Simulation summary

Formula; Symmetry; System; Method; Remark; Result; measured
GdScSi; I4/mmm; -; DFT-r2SCAN; metallic, and in good metals electrons carry most of the heat; "Pugh ratio (K/G) 1.44; speed of longitudinal sound waves 5.14 km s⁻¹; v_t 3.09 km s⁻¹; average speed of sound 3.42 km s⁻¹; T_D 357 K; κ_L,min 0.77 W/(m·K)"; -
TaNbCo4Mo2; P-4m2; -; r²SCAN-L; doubtful: it includes the strain energy of another functional's geometry; enthalpy of formation 0.21 eV atom⁻¹; -
CaMnAl4; Pmma; -; DFT-r2SCAN; -; "N_3d(E_F) of Ca in states/(eV·Ca atom) 0.27; N_3d(E_F) of Mn in states/(eV·Mn atom) 0.85; N_3p(E_F) of Al in states/(eV·Al atom) 0.24"; -
InVTe3; P21/m; -; r²SCAN+rVV10; -; magnitude of m_s(V) with SOC 2.07 μ_B; -
rock-salt HgTe; Fm-3m; -; DFT-HSE06; -; calculated band gap 0.00 eV; HgTe (phase not stated): band gap = 0.0 eV (zero-gap material)
Hf5Hg; P4/mmm; -; DFT-HSE06; -; minimum optical phonon frequency ω_min at the Γ point (imaginary modes negative) 62.11 cm-1; -
BaW2O4(AsO4)2; P21/c; -; DFT-r2SCAN; -; "aa component of the lattice thermal conductivity tensor at 300 K (BTE with r2SCAN force constants) 3.27 W/(m·K); b-axis lattice thermal conductivity at 300 K from the Boltzmann transport equation with r2SCAN 1.59 W/(m·K); lattice thermal conductivity along the c axis at 300 K (BTE, r2SCAN) 2.00 W/(m·K); Λ at κ_cum/κ_L = 0.5 (r2SCAN phonon BTE, 300 K) 15.4 nm; κ_L (avg., isotopically pure, 300 K, r2SCAN-BTE) 2.28 W/(m·K); Γ_4ph/Γ_total of heat-carrying phonons at 300 K (r2SCAN, BTE) 11.8 %"; -
BaTiCuAs2; I-4m2; dilute Nb impurity; DFT-r2SCAN; "it replaces Ti; with a chemical potential of -1.73 eV for the replaced atom"; solution energy relative to the elemental solute -0.55 eV; -
ZnFeTi(PO4)3; R3c; at 300 K; r²SCAN+U; -; "median heat-carrier MFP 12 nm; median heat-carrier speed 3.5 km s⁻¹; median lifetime of heat-carrying phonons 3.3 ps"; -
YCo2Zn9; I41/amd; -; DFT-r2SCAN; -; magnetic moment 0.00 μ_B/atom; -
α-FeSi2/Si(001), with interfacial Be; -; -; r²SCAN with HSE06 band edges; this method failed its lab check; "Schottky barrier Φ_n 0.71 eV; Schottky barrier Φ_p 0.41 eV"; -
LiCaMgPTe; P3m1; -; HSE06 with spin-orbit coupling; -; "E_g,dir − E_g (HSE06+SOC) 0.35 eV; HSE06 band gap reduction due to spin-orbit coupling 0.20 eV"; -
HfTi4Ir; C2/m; -; DFT-r2SCAN; -; "Néel transition temperature 63 K; mean-field transition temperature T_MF 91 K; magnon band width 173 meV"; -
ferroelectric LiNbO3; R3c; Nb-site Fe; DFT-HSE06; further charges may be stable; "(0/2-) defect level above the top of the valence band 1.55 eV; (0/2-) defect level below the bottom of the conduction band 3.57 eV; (2-/3-) defect level above the top of the valence band 4.00 eV; (2-/3-) defect level below the bottom of the conduction band 1.12 eV"; -
Re3Se4Br; P21/c; -; DFT-r2SCAN; -; "electron DOS effective mass 5.5 m0; effective conduction band density of states (300 K) 3.2e+20 per cm³; energy separation to the next conduction band 0.00 eV; hole eff. mass 3.4 m0; hole DOS effective mass 7.6 m0; N_v at 300 K 5.3e+20 per cm³"; -
WBO3; R-3c; temperature: 300; r²SCAN+U; without scattering by spins; "r2SCAN+U Boltzmann-transport lattice thermal conductivity κ_l along the highest-κ direction at 300 K 36.11 W/(m·K); orientation-averaged κ_ph at 300 K with all elements monoisotopic (Boltzmann transport, r2SCAN with a Hubbard U correction) 36.10 W/(m·K); BTE-calculated LTC along the a axis at 300 K using r2SCAN+U 36.11 W/(m·K); b-axis κ_L at 300 K from the phonon BTE with r2SCAN+U 36.11 W/(m·K); lattice thermal conductivity along the c axis at 300 K (BTE, r2SCAN+U) 33.61 W/(m·K)"; -
CoVAsO6; P-31c; -; r²SCAN+U; "has imaginary modes; without LO-TO splitting"; highest optical phonon frequency at Γ 731 cm-1; -
wurtz-kesterite Li2ZnSnSe4; -; -; DFT-r2SCAN; -; "maximum Pockels coefficient r_max 3.46 pm/V; largest product of the cubed refractive index and the Pockels coefficient 44.4 pm/V; max. EO figure of merit n³r/ε_r (ε_r parallel to the field) 5.36 pm/V"; -
NiPS3; R-3; neutral S vacancy defect, sulfur chemical potential at its upper limit; r²SCAN+rVV10; -; formation energy E_f 1.45 eV; -
Bi2Sb2SSeTe4; Cm; -; r²SCAN+D3(BJ); -; enthalpy of formation -0.24 eV atom⁻¹; -
BaNiF4; Cmc21; (010) surface, ending in F over F and Ba; r²SCAN+U; -; outward shift δz of outer F atoms with respect to mid-slab -0.09 Å; -
P4S3; Pnma; -; r²SCAN+rVV10 shifted to the HSE06 gap; -; "refractive index at 589 nm for light polarized along a 2.52; RI at 589 nm (along b) 2.46; index of refraction for c-polarized light (589 nm) 2.58"; -
Y4As3Se; Pm-3m; -; r²SCAN+rVV10; -; volume per atom 24.2 A^3/atom; -
ZnIn2Ga3; Cm; -; DFT-r2SCAN; -; "minimum Zn–Ga interatomic distance 2.58 Å; Ga–Ga nearest-neighbor distance 2.65 Å; minimum Zn–In interatomic distance 2.85 Å; minimum In–Ga interatomic distance 2.87 Å"; -